First-principles data

Crystal & Space group & Theory & Result \\
\hline
BiTa3S6 & P6_3/mcm, no. 193 & r²SCAN & volume of the conventional unit cell 416.0 Å³; number of formula units Z 2 \\
BaZn2O3 & Immm & GGA-PBEsol & volume of the conventional unit cell 156.9 Å³; number of atoms in the cell 12; volume per atom 13.07 Å³ \\
Pr3NiGa & Pmc2_1, no. 26 & r²SCAN & volume of the conventional unit cell 265.0 Å³; number of formula units Z 2 \\
SrCaNI & R-3m, no. 166 & revTPSS & volume of the conventional unit cell (hexagonal axes, 24 atoms) 597.6 Å³ \\